First-principles data

Task: estimate the r²SCAN result for intermetallic Ti₂MnFe in P4/mmm.
Answer: density 6.20 g cm⁻³

Task: estimate the r²SCAN result for tantalum nickel phosphide (Ta₄NiP) in I422.
Answer: average Bader charge of Ta 0.71 e, average Bader charge of Ni -1.18 e and average Bader charge of P -1.67 e

Q: What does r²SCAN give for intermetallic Cr₃Fe₄ in I4/mmm?
A: The mean atomic volume is 12 A^3/atom.

Q: What does vdW-DF give for a Mn dopant on an Ag site in silver indium selenide (AgInSe₂) in R3̄m (1 of 7 replaced)?
A: The mean density of states in a window of roughly ±0.4 eV centred on EF is 0.222 states/eV per atom, the degree of spin polarisation around EF is 15.21 %, the M_tot per cell is 4.849 Bohr magnetons and the highest spin magnetic moment among all atomic sites is 4.376 Bohr magnetons.

Task: estimate the r²SCAN result for scandium titanium selenide (ScTi₄Se₈) in C2.
Answer: stiffness matrix element C46 -5.9 GPa

Task: estimate the r2SCAN+rVV10 result for GePS in Pnna.
Answer: avg. on-site spring constant k of Ge 236 N/m, avg. on-site spring constant k of P 177 N/m and avg. on-site spring constant k of S 152 N/m

Task: estimate the r²SCAN result for barium rhodium tantalum oxide (Ba₂RhTaO₆) in P6₃/mmc.
Answer: modulus of elasticity in shear 80.5 GPa, Young's modulus (Y) 206 GPa, Poisson's ratio σ 0.28, density 7.90 g cm⁻³, modulus of hydrostatic compression 156 GPa and universal anisotropy index (5G_V/GR + KV/KR − 6) 0.01

Q: What does HSE give for SnLu₆Sr₆Rb₈Te₇O₄₂ in R3̄?
A: The calculated energy band gap is 3.2 eV.